| Compound | Space group | System | Theory | Remark | Result |
|---|---|---|---|---|---|
| sodium cyanate | R3m | - | r²SCAN | elastically unstable | elastic constant (C11) 40.0 GPa; elastic constant (C12) 14.5 GPa; elastic constant (C13) 22.8 GPa; elastic constant (C33) 102 GPa; elastic constant (C44) -2.3 GPa; elastic constant (C14) -1.4 GPa |
| ThRu2 | Fd-3m | (100) surface | r²SCAN | perhaps lowered by a distortion | surface energy 1.68 J/m² |
| HfK2O6Ru | Fm-3m | - | PBEsol | doubtful | volume 12.5 Å³ per atom |
| MgIn2 | Cmcm | - | r²SCAN | - | mean Bader charge (Mg) 1.41 e; mean Bader charge (In) -0.70 e |